Simulation summary

Q: What does TM give for orthorhombic RbCuCaS2 in #67?
A: The average volume per atom is 28 Å3/atom.